First-principles data

vdW-DF3-opt1 run on Au₆Zn₂Cu in #2 finished: unit cell volume = 142.7 Å³, number of atoms in the cell = 9
PET-MAD-S 1.6 (machine-learned potential) run on NaScNCl in #160 finished: unit cell volume (hexagonal axes) = 191.2 Å³, number of atoms in the cell = 12
PBEsol run on Ca2Mn3FeC4 in C2 finished: unit cell volume = 223.4 Å³, number of formula units Z = 2
MS-PBEl run on V₂Ga in #139 finished: unit cell volume = 82.88 Å³, number of atoms in the cell = 6
PBEsol run on Cu2MgGeTe4 in I-4 finished: unit cell volume (16 atoms) = 446.0 Å³
r²SCAN+rVV10 run on Hf₂NbO₆Br in #40 finished: unit cell volume (40 atoms) = 617.2 Å³, volume per atom = 15.43 Å³
MACE-MPA-0 (machine-learned potential) run on MnFe2Pt9 in P4/mmm finished: unit cell volume (12 atoms) = 180.7 Å³
r²SCAN run on MnCo in #51 (remark: doubtful) finished: unit cell volume (Z = 2) = 48.57 Å³, volume per atom = 12.14 Å³
LDA run on HgCd2S2Se in P3m1 finished: unit cell volume = 152.1 Å³, number of formula units Z = 1, volume per atom = 25.35 Å³
r²SCAN run on Ca2Ir in Cmce finished: unit cell volume = 643.7 Å³, number of atoms in the cell = 24
HSE06 run on CaSi₂O₅ in #55 finished: unit cell volume (32 atoms) = 304.6 Å³, volume per atom = 9.520 Å³
rev-vdW-DF2 run on Ga₂BiBr in #187 finished: unit cell volume (Z = 2) = 249.7 Å³, volume per atom = 31.22 Å³
r²SCAN+rVV10 run on C4H18N2O9P2Zn in P-1 finished: unit cell volume (Z = 2) = 612.7 Å³
CHGNet 0.3.0 (machine-learned potential) run on Ag₂TiWO₆ in #146 finished: unit cell volume (hexagonal axes, Z = 3) = 362.9 Å³
r²SCAN run on AgAuCd₄Ga₂O₈ in #5 finished: unit cell volume (Z = 2) = 482.4 Å³
r²SCAN+rVV10 run on BaRh₂Sb₂ in #15 finished: unit cell volume (20 atoms) = 492.0 Å³, volume per atom = 24.60 Å³